First-principles data

According to r2SCAN, Sr7Au3 (space group No. 186) has a mean E_vac for a set of vacancies of 0.84 eV. At the r2SCAN level, MnFeAl (space group No. 194) shows a mean E_vac for a set of vacancies of 1.36 eV. At the r2SCAN+rVV10 level, ScZr5ZnSb (space group No. 5) shows a mean E_vac for a set of vacancies of 1.90 eV. According to r2SCAN, Zr3Ge (space group I-4) has a mean E_vac for a set of vacancies of 2.44 eV. According to r2SCAN, MnPd4 (space group No. 87) has a mean E_vac for a set of vacancies of 1.38 eV. At the r2SCAN level, Sc2CoSi2 (space group No. 12) shows a mean E_vac for a set of vacancies of 2.11 eV.